| formula | symmetry | case | method | azimuthally averaged tensile surface stress [N/m] |
|---|---|---|---|---|
| Ni5 O6 (110) | C2/m | O-terminated, with Ni beneath | DFT (r2SCAN) | 0.7 |
| C14H14Cl2N4Zn (10-1) | P21 | H-terminated, with H beneath | r²SCAN+rVV10 | 0.0 |
| Fe2 Si2 Tm1 (001) | I4/mmm | terminated by a half-occupied layer of Tm, with Si beneath | DFT (r2SCAN) | 1.8 |
| YbSn | P4/mmm | (101) surface, ending in YbSn over YbSn | DFT (r2SCAN) | 1.2 |
| Au1 La2 Sn2 (001) | C2/m | Sn-terminated, with Au beneath | DFT (r2SCAN) | 1.5 |
| KNOF2 | Pnma | (100) surface, ending in N over O | DFT (r2SCAN) | 0.0 |
| Cr1 Nb4 Si3 (100) | I4/mcm | Nb-terminated, with Si beneath | DFT (r2SCAN) | 3.3 |
| Mo3S4 | R-3 | (01-12) surface, ending in S over S and Mo | DFT (r2SCAN) | -0.1 |